Calculated properties

formula  space group  method  net magnetic moment [μB/formula unit]
MgHf2RuRh2  P4/mmm  PBEsol  0.00